DFT results

Task: estimate the PBEsol result for AgGaO2 (space group P3m1, No. 156).
Answer: conventional cell volume 45.92 Å³ and number of formula units Z 1

Task: estimate the PBE+D3(BJ) result for rhombohedral Bi2Se3 (space group R-3m).
Answer: conventional cell volume (hexagonal axes) 421.4 Å³ and number of atoms in the cell 15

Task: estimate the PBE result for InGaCuO4 (space group R3m).
Answer: conventional cell volume (hexagonal axes, 21 atoms) 253.4 Å³

Q: What does r2SCAN give for BaIr2GeP (space group I4mm, No. 107)?
A: The conventional cell volume (Z = 2) is 209.8 Å³.